[r2SCAN] Sc₆SnAs₂Te₃ [C2/m]: reflectivity at 450 nm = 36 %, reflectivity at 550 nm = 35 %, reflectivity at 633 nm = 37 %, reflectivity at 650 nm = 38 %
[PBEsol] TiSe₂ [Pnma]: lowest zone-centre optic mode frequency (negative when imaginary) = 40.13 cm⁻¹
[r2SCAN+rVV10 with HSE06 band edges] La₂BiO₂(103)/CuAlTe₂(110) Schottky contact (remark: this method failed a lab check: a barrier's change between two metals on one substrate): n-SBH = 1.47 eV, p-SBH = 0.64 eV
[r2SCAN+rVV10] KHg(CN)₂I [Cmcm]: per-atom electron population of the occupied N(2p) states = 3.5, occupied N 2p band centre relative to the VBM = -3.75 eV, per-atom electron population of the occupied I(5p) states = 5.7, occupied I 5p band centre relative to the VBM = -1.06 eV